1. tetragonal PdTl₂ [I4/mcm]: DFT-r2SCAN unit-cell volume 270.5 Å³, number of formula units Z 4
2. trigonal Ir₂CoPdSi₂ [P3m1]: DFT-r2SCAN unit cell volume (Z = 2) 157.9 Å³, volume per atom 13.16 Å³
3. tetragonal Sr₅Ca [P4/mmm]: r2SCAN-L unit cell volume 311.6 Å³, number of atoms in the cell 6
4. rhombohedral AgGaTe₂ [R3m]: PET-OMAD-S (machine-learned potential) unit cell volume (hexagonal axes) 367.8 Å³, number of formula units Z 3, volume per atom 30.65 Å³
5. tetragonal YCuBi₂ [P4/nmm]: DFT-PBEsol conventional cell volume 190.2 Å³, number of atoms in the cell 8
6. MnPtO3 [R-3]: DFT-r2SCAN volume of the unit cell (hexagonal axes, Z = 6) 341.2 Å³, volume per atom 11.37 Å³
7. orthorhombic Mn₂Pd [Pmma]: DFT-r2SCAN volume of the unit cell (Z = 4) 176.6 Å³
8. Cs2Hg3Se4 [Ibam]: DFT-PBE cell volume (36 atoms) 1251 Å³
9. tetragonal CoPt₂Ni [P4/mmm]: OFR2 volume of the conventional unit cell (Z = 1) 51.80 Å³
10. tetragonal RhAg₃Zn₄ [P4/mmm]: DFT-r2SCAN volume of the unit cell 119.4 Å³, number of atoms in the cell 8
11. hexagonal V₂GaSi [P6₃/mmc]: BEEF-vdW unit cell volume 122.2 Å³, number of atoms in the cell 8
12. tetragonal LuZrBi [P4/nmm]: PBEsol+U cell volume (Z = 2) 149.7 Å³, volume per atom 24.95 Å³